Within PBEsol, WMo in P21/m (on the lattice of TiMo) is found to have an electron-phonon coupling constant λ of 0.347 and an electron mean free path at 300 K of 14.32 nm.